r2SCAN predicts that AgGa(SO4)2 (C2/m) has an elastic constant (C46) of -10.7 GPa. HSE06 predicts that trigonal IrCsS2 (P-3m1) has a volume of 22.5 Å³ per atom.